First-principles data

r²SCAN predicts that YHfCu10 (Pmmm) has a V$_{zz}$(Y) of 6.58 ×10²¹ V/m², a quadrupole asymmetry parameter for yttrium of 0.17, a V$_{zz}$(Hf) of 19.0 ×10²¹ V/m², a quadrupole asymmetry parameter for hafnium of 0.20, a Hf quadrupolar coupling constant C$_Q$ (absolute value) of 1550 MHz and a Hf NQR frequency ν$_{NQR}$ (highest line) of 331 MHz. r²SCAN predicts that BaCuGe$_2$Pd (I$\bar{4}$m2, #119) has a V$_{zz}$(Ba) of -3.36 ×10²¹ V/m², a quadrupole asymmetry parameter for barium of 0.00, a Ba quadrupolar coupling constant C$_Q$ (absolute value) of 19.2 MHz, a Ba NQR frequency ν$_{NQR}$ (highest line) of 9.58 MHz, a V$_{zz}$(Pd) of 3.08 ×10²¹ V/m² and a quadrupole asymmetry parameter for palladium of 0.00. r²SCAN gives Ca3YIn12 (P4/mmm) a V$_{zz}$(Y) of -1.46 ×10²¹ V/m² and a quadrupole asymmetry parameter for yttrium of 0.00. r²SCAN+U predicts that SrV$_2$(PO$_4$)$_2$·2H$_2$O (C2/m, #12) has a V$_{zz}$(Sr) of -4.33 ×10²¹ V/m², a quadrupole asymmetry parameter for strontium of 0.09, a Sr quadrupolar coupling constant C$_Q$ (absolute value) of 32.0 MHz, a Sr NQR frequency ν$_{NQR}$ (highest line) of 5.33 MHz, a V$_{zz}$(V) of -1.59 ×10²¹ V/m² and a quadrupole asymmetry parameter for vanadium of 0.86. r²SCAN+rVV10 predicts that Bi$_2$CuInSe$_5$ (Cmc2$_1$, #36) has a V$_{zz}$(Cu) of -1.64 ×10²¹ V/m², a quadrupole asymmetry parameter for copper of 0.95, a Cu quadrupolar coupling constant C$_Q$ (absolute value) of 8.71 MHz, a Cu NQR frequency ν$_{NQR}$ (highest line) of 4.97 MHz, a V$_{zz}$(In) of 9.50 ×10²¹ V/m² and a quadrupole asymmetry parameter for indium of 0.30. r²SCAN gives F$_4$Fr$_2$Pb (I4/mmm, #139) a V$_{zz}$(Fr) of -10.7 ×10²¹ V/m², a quadrupole asymmetry parameter for francium of 0.00, a V$_{zz}$(Pb) of -5.54 ×10²¹ V/m² and a quadrupole asymmetry parameter for lead of 0.00. r²SCAN predicts that Gd$_3$NiSi$_2$ (Pnma, #62) has a V$_{zz}$(Ni) of 7.83 ×10²¹ V/m², a quadrupole asymmetry parameter for nickel of 0.28, a Ni quadrupolar coupling constant C$_Q$ (absolute value) of 30.7 MHz and a Ni NQR frequency ν$_{NQR}$ (highest line) of 15.5 MHz. r²SCAN predicts that CoGeTi (P$\bar{6}$2m, #189) has a V$_{zz}$(Ti) of -0.50 ×10²¹ V/m², a quadrupole asymmetry parameter for titanium of 0.68, a Ti quadrupolar coupling constant C$_Q$ (absolute value) of 2.97 MHz, a Ti NQR frequency ν$_{NQR}$ (highest line) of 0.605 MHz, a V$_{zz}$(Co) of -0.91 ×10²¹ V/m² and a quadrupole asymmetry parameter for cobalt of 0.43. r²SCAN+rVV10 gives Cl$_6$K$_3$Na$_2$Rb (C2/m, #12) a V$_{zz}$(Rb) of -3.18 ×10²¹ V/m², a quadrupole asymmetry parameter for rubidium of 0.38, a Rb quadrupolar coupling constant C$_Q$ (absolute value) of 10.3 MHz, a Rb NQR frequency ν$_{NQR}$ (highest line) of 5.25 MHz, a V$_{zz}$(Na) of 0.194 ×10²¹ V/m² and a quadrupole asymmetry parameter for sodium of 0.48. r²SCAN predicts that GaO$_5$SbSr (C2/c, #15) has a V$_{zz}$(Sr) of 12.7 ×10²¹ V/m², a quadrupole asymmetry parameter for strontium of 0.12, a Sr quadrupolar coupling constant C$_Q$ (absolute value) of 94.0 MHz, a Sr NQR frequency ν$_{NQR}$ (highest line) of 15.7 MHz, a V$_{zz}$(Ga) of 2.38 ×10²¹ V/m² and a quadrupole asymmetry parameter for gallium of 0.76. r²SCAN+rVV10 predicts that Sn4TeSe4 (I4/m) has a V$_{zz}$(Sn) of 3.99 ×10²¹ V/m², a quadrupole asymmetry parameter for tin of 0.64, a V$_{zz}$(Te) of -51.9 ×10²¹ V/m², a quadrupole asymmetry parameter for tellurium of 0.00, a V$_{zz}$(Se) of -9.16 ×10²¹ V/m² and a quadrupole asymmetry parameter for selenium of 0.31. r²SCAN predicts that BaPt$_2$Zn$_5$ (Immm, #71) has a V$_{zz}$(Ba) of 10.9 ×10²¹ V/m², a quadrupole asymmetry parameter for barium of 0.98, a Ba quadrupolar coupling constant C$_Q$ (absolute value) of 62.0 MHz and a Ba NQR frequency ν$_{NQR}$ (highest line) of 35.6 MHz. r²SCAN+rVV10 predicts that GeI$_4$Sr$_4$ (C2/m, #12) has a V$_{zz}$(Ge) of 1.74 ×10²¹ V/m², a quadrupole asymmetry parameter for germanium of 0.87, a Ge quadrupolar coupling constant C$_Q$ (absolute value) of 8.24 MHz and a Ge NQR frequency ν$_{NQR}$ (highest line) of 1.28 MHz. r²SCAN predicts that wurtzite-stannite Cu2CdGeS4 (Pmn21) has a V$_{zz}$(Cu) of 1.43 ×10²¹ V/m², a quadrupole asymmetry parameter for copper of 0.94, a Cu quadrupolar coupling constant C$_Q$ (absolute value) of 7.58 MHz, a Cu NQR frequency ν$_{NQR}$ (highest line) of 4.31 MHz, a V$_{zz}$(Cd) of 2.21 ×10²¹ V/m² and a quadrupole asymmetry parameter for cadmium of 0.20. r²SCAN gives Ti2MoPt (P4/mmm) a V$_{zz}$(Ti) of 1.93 ×10²¹ V/m², a quadrupole asymmetry parameter for titanium of 0.36, a Ti quadrupolar coupling constant C$_Q$ (absolute value) of 11.5 MHz, a Ti NQR frequency ν$_{NQR}$ (highest line) of 2.44 MHz, a V$_{zz}$(Mo) of -7.15 ×10²¹ V/m² and a quadrupole asymmetry parameter for molybdenum of 0.00. r²SCAN+rVV10 predicts that CdNa$_2$PuSe$_4$ (P2/m, #10) has a V$_{zz}$(Cd) of 2.76 ×10²¹ V/m² and a quadrupole asymmetry parameter for cadmium of 0.48.